DFT results

At the hybrid DFT (HSE06) level, double perovskite Cs2CuSbCl6 shows a unit cell volume (Z = 4) of 1149 Å³.